intermetallic Er5Pt3 (space group P6_3/mcm, no. 193) | DFT-r2SCAN | conventional cell volume 364.0 Å³ | number of atoms in the cell 16
TaTiSe4 (tantalum titanium selenide) (space group P2/m, no. 10) | r²SCAN+D3(BJ) | conventional cell volume 131.9 Å³ | number of atoms in the cell 6
KVO3 (potassium vanadium oxide) (space group C2/c, no. 15) | DFT-PBEsol | conventional cell volume (Z = 8) 678.0 Å³ | volume per atom 16.95 Å³
HfTi2N3 (hafnium titanium nitride) (space group P-3m1, no. 164) | DFT-r2SCAN | conventional cell volume 61.44 Å³ | number of formula units Z 1
Ni2In-type Mg2Sn (space group P6_3/mmc, no. 194) | DFT-PBE | conventional cell volume (Z = 2) 138.8 Å³ | volume per atom 23.13 Å³
Ag2Al2TeS3 (space group C2, no. 5) | DFT-HSE06 | conventional cell volume 376.5 Å³ | number of formula units Z 2
LuCo3B2 (lutetium cobalt boride) (space group P6/mmm, no. 191) | PET-OMAD-S (machine-learned potential) | conventional cell volume (Z = 1) 61.41 Å³ | volume per atom 10.23 Å³
intermetallic NiPtCuAl5 (space group P4mm, no. 99) | DFT-PBEsol | conventional cell volume 111.1 Å³ | number of atoms in the cell 8 | volume per atom 13.88 Å³
CoNiP (space group P4/nmm) | N12 | conventional cell volume (Z = 2) 64.12 Å³
BiF3 (bismuth fluoride) (space group Cmcm, no. 63) | DFT (LDA) | conventional cell volume (Z = 4) 208.2 Å³ | volume per atom 13.02 Å³
Cd4Hg2SeSTe4 (space group C222, no. 21) | Stillinger-Weber (force field) | conventional cell volume 747.8 Å³ | number of atoms in the cell 24
Cd3HgSTe3 (space group R3m, no. 160) | DFT (LDA) | conventional cell volume (hexagonal axes) 739.1 Å³ | number of formula units Z 3
Hf2AsTe4Br (space group Pm, no. 6) | rev-vdW-DF2 | conventional cell volume (8 atoms) 219.4 Å³
HfPd2P2 (space group P-3m1) | PET-MAD-S 1.6 (machine-learned potential) | conventional cell volume (5 atoms) 81.95 Å³
SnPbGe2Bi4Te10 (space group P1) | PET-OMAD-S (machine-learned potential) | conventional cell volume 586.5 Å³ | number of formula units Z 1
BeMg3S4 (space group P-43m) | DFT-r2SCAN | conventional cell volume (8 atoms) 162.7 Å³
C40 CrSi2 | DFT-HSE06 | conventional cell volume (9 atoms) 103.0 Å³
Mg2SnSiN4 (space group I-4, no. 82) | SevenNet-l3i5 (machine-learned potential) | conventional cell volume 200.4 Å³ | number of atoms in the cell 16
Ti3CuAl2N (titanium copper aluminum nitride) (space group Fd-3m, no. 227) | DFT-r2SCAN | conventional cell volume 1484 Å³ | number of formula units Z 16
Ac(NO3)2Br (space group C2/c, no. 15) | DFT-r2SCAN | conventional cell volume (Z = 4) 640.0 Å³ | volume per atom 16.00 Å³
CuBe2AlTe4 (copper beryllium aluminum telluride) (space group I-42m, no. 121) | HSE06+D3 | conventional cell volume 379.5 Å³ | number of atoms in the cell 16
BaIn2O4 (barium indium oxide) (space group P2_1/c, no. 14) | revTPSS | conventional cell volume 833.3 Å³ | number of formula units Z 8
CsCl-type YbAg | DFT-PBE | conventional cell volume (2 atoms) 49.24 Å³ | volume per atom 24.62 Å³
cadmoselite (CdSe) | PBE+D3 | conventional cell volume 113.1 Å³ | number of atoms in the cell 4 | volume per atom 28.28 Å³